DFT results

Crystal & Space group & System & Theory & N-site substitutional solution enthalpy of B [eV] & Enthalpy of solution of B substituting for N at the solubility limit [eV] & Relaxation volume of B on the N site [Å^3] \\
\hline
Ti3GeN2 & P6_3/mmc & isolated B solute atom & PBEsol & -0.04 & 1.02 & 4.6 \\